When Ca4Cu3Zn2As5 [P6_3/mmc] is calculated with DFT-r2SCAN, the ab-plane hole mass is 0.17 mₑ and the c-axis hole effective mass is 4.1 mₑ. When the (100) surface of Ge4Si [C2/m] (5.7 Å film, hydrogen-capped) is calculated with PET-OMat-S (machine-learned potential), the E_surf with the bulk solid and H2 molecules as reference states is 0.341 J m⁻².